DFT results

formula, space group, method, remark, result
Mg2GaPN4, Pmn21, r²SCAN, -, "lattice contribution to the thermal conductivity along a at room temperature (Boltzmann transport, r2SCAN functional) 46.81 W/mK; κ_lat,b (300 K, BTE, r2SCAN) 33.05 W/mK; κ_L along c at room temperature (r2SCAN-BTE) 50.52 W/mK; κ-weighted median phonon MFP (r2SCAN, BTE, 300 K) 218.8 nm; average lattice thermal conductivity κ_L at room temperature without isotope scattering (Boltzmann transport equation, r2SCAN) 44.88 W/mK; fractional four-phonon contribution to the inverse lifetime of heat-carrying phonons at room temperature from Boltzmann transport theory at the r2SCAN level 1.9 %"
AsS2, P21, r2SCAN+rVV10, -, "lattice contribution to the thermal conductivity along a at room temperature (Boltzmann transport, r2SCAN functional) 1.68 W/mK; κ_lat,b (300 K, BTE, r2SCAN) 1.21 W/mK; κ_L along c at room temperature (r2SCAN-BTE) 1.93 W/mK; κ-weighted median phonon MFP (r2SCAN, BTE, 300 K) 25.2 nm; average lattice thermal conductivity κ_L at room temperature without isotope scattering (Boltzmann transport equation, r2SCAN) 1.69 W/mK; fractional four-phonon contribution to the inverse lifetime of heat-carrying phonons at room temperature from Boltzmann transport theory at the r2SCAN level 6.2 %"
DyAsO4, I41/amd, r²SCAN, -, "lattice contribution to the thermal conductivity along a at room temperature (Boltzmann transport, r2SCAN functional) 10.14 W/mK; κ_lat,b (300 K, BTE, r2SCAN) 10.14 W/mK; κ_L along c at room temperature (r2SCAN-BTE) 12.97 W/mK; κ-weighted median phonon MFP (r2SCAN, BTE, 300 K) 52.1 nm; average lattice thermal conductivity κ_L at room temperature without isotope scattering (Boltzmann transport equation, r2SCAN) 11.11 W/mK; fractional four-phonon contribution to the inverse lifetime of heat-carrying phonons at room temperature from Boltzmann transport theory at the r2SCAN level 5.0 %"
SrCa3O4, Pm-3m, r²SCAN, -, "lattice contribution to the thermal conductivity along a at room temperature (Boltzmann transport, r2SCAN functional) 10.97 W/mK; κ_lat,b (300 K, BTE, r2SCAN) 10.97 W/mK; κ_L along c at room temperature (r2SCAN-BTE) 10.97 W/mK; κ-weighted median phonon MFP (r2SCAN, BTE, 300 K) 74.5 nm; average lattice thermal conductivity κ_L at room temperature without isotope scattering (Boltzmann transport equation, r2SCAN) 11.05 W/mK; fractional four-phonon contribution to the inverse lifetime of heat-carrying phonons at room temperature from Boltzmann transport theory at the r2SCAN level 9.0 %"
Ba2CaTeO6, Fm-3m, r²SCAN, -, "lattice contribution to the thermal conductivity along a at room temperature (Boltzmann transport, r2SCAN functional) 3.29 W/mK; κ_lat,b (300 K, BTE, r2SCAN) 3.29 W/mK; κ_L along c at room temperature (r2SCAN-BTE) 3.29 W/mK; κ-weighted median phonon MFP (r2SCAN, BTE, 300 K) 8.8 nm; average lattice thermal conductivity κ_L at room temperature without isotope scattering (Boltzmann transport equation, r2SCAN) 3.31 W/mK; fractional four-phonon contribution to the inverse lifetime of heat-carrying phonons at room temperature from Boltzmann transport theory at the r2SCAN level 28.2 %"
Y5AuTe4, I4/m, r²SCAN, "without scattering by electrons; metallic, and in good metals electrons carry most of the heat; the lattice part leaves out scattering by electrons, so may be too high", "lattice contribution to the thermal conductivity along a at room temperature (Boltzmann transport, r2SCAN functional) 6.29 W/mK; κ_lat,b (300 K, BTE, r2SCAN) 6.29 W/mK; κ_L along c at room temperature (r2SCAN-BTE) 11.37 W/mK; average lattice thermal conductivity κ_L at room temperature without isotope scattering (Boltzmann transport equation, r2SCAN) 8.11 W/mK; highest principal lattice thermal conductivity (LTC) at room temperature from an r2SCAN phonon BTE calculation 11.37 W/mK"
Zn2SeS, R3m, r²SCAN, -, "lattice contribution to the thermal conductivity along a at room temperature (Boltzmann transport, r2SCAN functional) 17.76 W/mK; κ_lat,b (300 K, BTE, r2SCAN) 17.76 W/mK; κ_L along c at room temperature (r2SCAN-BTE) 16.69 W/mK; κ-weighted median phonon MFP (r2SCAN, BTE, 300 K) 214.1 nm; average lattice thermal conductivity κ_L at room temperature without isotope scattering (Boltzmann transport equation, r2SCAN) 18.29 W/mK; fractional four-phonon contribution to the inverse lifetime of heat-carrying phonons at room temperature from Boltzmann transport theory at the r2SCAN level 13.0 %"
pyrite-type CdSe2, -, r2SCAN+rVV10, -, "lattice contribution to the thermal conductivity along a at room temperature (Boltzmann transport, r2SCAN functional) 1.71 W/mK; κ_lat,b (300 K, BTE, r2SCAN) 1.71 W/mK; κ_L along c at room temperature (r2SCAN-BTE) 1.71 W/mK; κ-weighted median phonon MFP (r2SCAN, BTE, 300 K) 25.3 nm; average lattice thermal conductivity κ_L at room temperature without isotope scattering (Boltzmann transport equation, r2SCAN) 1.71 W/mK; fractional four-phonon contribution to the inverse lifetime of heat-carrying phonons at room temperature from Boltzmann transport theory at the r2SCAN level 11.1 %"
BeGeAs2, I-42d, r2SCAN+rVV10, -, "lattice contribution to the thermal conductivity along a at room temperature (Boltzmann transport, r2SCAN functional) 47.68 W/mK; κ_lat,b (300 K, BTE, r2SCAN) 47.68 W/mK; κ_L along c at room temperature (r2SCAN-BTE) 45.80 W/mK; κ-weighted median phonon MFP (r2SCAN, BTE, 300 K) 389.7 nm; average lattice thermal conductivity κ_L at room temperature without isotope scattering (Boltzmann transport equation, r2SCAN) 49.69 W/mK; fractional four-phonon contribution to the inverse lifetime of heat-carrying phonons at room temperature from Boltzmann transport theory at the r2SCAN level 6.1 %"
SiSeS, P21/c, r2SCAN+rVV10, -, "lattice contribution to the thermal conductivity along a at room temperature (Boltzmann transport, r2SCAN functional) 1.44 W/mK; κ_lat,b (300 K, BTE, r2SCAN) 3.62 W/mK; κ_L along c at room temperature (r2SCAN-BTE) 6.88 W/mK; κ-weighted median phonon MFP (r2SCAN, BTE, 300 K) 32.4 nm; average lattice thermal conductivity κ_L at room temperature without isotope scattering (Boltzmann transport equation, r2SCAN) 4.07 W/mK; fractional four-phonon contribution to the inverse lifetime of heat-carrying phonons at room temperature from Boltzmann transport theory at the r2SCAN level 10.1 %"
RbBi4Se7, C2/m, r2SCAN+rVV10, -, "lattice contribution to the thermal conductivity along a at room temperature (Boltzmann transport, r2SCAN functional) 0.44 W/mK; κ_lat,b (300 K, BTE, r2SCAN) 1.17 W/mK; κ_L along c at room temperature (r2SCAN-BTE) 0.49 W/mK; κ-weighted median phonon MFP (r2SCAN, BTE, 300 K) 12.4 nm; average lattice thermal conductivity κ_L at room temperature without isotope scattering (Boltzmann transport equation, r2SCAN) 0.69 W/mK; fractional four-phonon contribution to the inverse lifetime of heat-carrying phonons at room temperature from Boltzmann transport theory at the r2SCAN level 9.8 %"
Cu2CdSiS4, Pmn21, r²SCAN, -, "lattice contribution to the thermal conductivity along a at room temperature (Boltzmann transport, r2SCAN functional) 4.25 W/mK; κ_lat,b (300 K, BTE, r2SCAN) 3.22 W/mK; κ_L along c at room temperature (r2SCAN-BTE) 4.25 W/mK; κ-weighted median phonon MFP (r2SCAN, BTE, 300 K) 150.7 nm; average lattice thermal conductivity κ_L at room temperature without isotope scattering (Boltzmann transport equation, r2SCAN) 3.94 W/mK; fractional four-phonon contribution to the inverse lifetime of heat-carrying phonons at room temperature from Boltzmann transport theory at the r2SCAN level 13.3 %"
ilmenite-type MnSnO3, R-3, r²SCAN, without scattering by spins, "lattice contribution to the thermal conductivity along a at room temperature (Boltzmann transport, r2SCAN functional) 8.25 W/mK; κ_lat,b (300 K, BTE, r2SCAN) 8.25 W/mK; κ_L along c at room temperature (r2SCAN-BTE) 6.11 W/mK; average lattice thermal conductivity κ_L at room temperature without isotope scattering (Boltzmann transport equation, r2SCAN) 7.60 W/mK; highest principal lattice thermal conductivity (LTC) at room temperature from an r2SCAN phonon BTE calculation 8.25 W/mK"
osarsite (OsAsS), P21/c, r2SCAN+rVV10, -, "lattice contribution to the thermal conductivity along a at room temperature (Boltzmann transport, r2SCAN functional) 30.84 W/mK; κ_lat,b (300 K, BTE, r2SCAN) 33.01 W/mK; κ_L along c at room temperature (r2SCAN-BTE) 35.66 W/mK; κ-weighted median phonon MFP (r2SCAN, BTE, 300 K) 159.3 nm; average lattice thermal conductivity κ_L at room temperature without isotope scattering (Boltzmann transport equation, r2SCAN) 33.51 W/mK; fractional four-phonon contribution to the inverse lifetime of heat-carrying phonons at room temperature from Boltzmann transport theory at the r2SCAN level 1.6 %"
CuBe2GaS4, I-42m, r²SCAN, -, "lattice contribution to the thermal conductivity along a at room temperature (Boltzmann transport, r2SCAN functional) 21.30 W/mK; κ_lat,b (300 K, BTE, r2SCAN) 21.30 W/mK; κ_L along c at room temperature (r2SCAN-BTE) 17.57 W/mK; κ-weighted median phonon MFP (r2SCAN, BTE, 300 K) 174.8 nm; average lattice thermal conductivity κ_L at room temperature without isotope scattering (Boltzmann transport equation, r2SCAN) 20.51 W/mK; fractional four-phonon contribution to the inverse lifetime of heat-carrying phonons at room temperature from Boltzmann transport theory at the r2SCAN level 10.5 %"
BaAu2SnS4, I222, r2SCAN+rVV10, -, "lattice contribution to the thermal conductivity along a at room temperature (Boltzmann transport, r2SCAN functional) 1.69 W/mK; κ_lat,b (300 K, BTE, r2SCAN) 0.65 W/mK; κ_L along c at room temperature (r2SCAN-BTE) 1.29 W/mK; κ-weighted median phonon MFP (r2SCAN, BTE, 300 K) 14.0 nm; average lattice thermal conductivity κ_L at room temperature without isotope scattering (Boltzmann transport equation, r2SCAN) 1.22 W/mK; fractional four-phonon contribution to the inverse lifetime of heat-carrying phonons at room temperature from Boltzmann transport theory at the r2SCAN level 13.7 %"